Computed values

Formula; Symmetry; Theory; Remark; Result
Hf3Mn2Pd; P4/mmm; GGA-PBEsol; -; cell volume (6 atoms) 96.23 Å³
Ti2CrIr2NiGa2; P-4m2; r²SCAN; doubtful; cell volume (Z = 1) 110.2 Å³
Zr2WSi2; P4/mbm; r²SCAN; -; "cell volume 170.3 Å³; number of formula units Z 2; volume per atom 17.03 Å³"
KMnO8P2; P-1; r2SCAN+U; -; "cell volume 149.8 Å³; number of atoms in the cell 12"